Task: estimate the r2SCAN+Gutzwiller result for Zr₃Ru₄In [Im3̄m, cubic].
Answer: quasiparticle mass renormalisation m*/m_DFT within the Gutzwiller approximation (GA) 1.03, γ per f.u. (Gutzwiller) 5.7 mJ/(mol K²) and RMS local magnetic moment along one axis on the most magnetic site (Gutzwiller approximation) 1.40 Bohr magnetons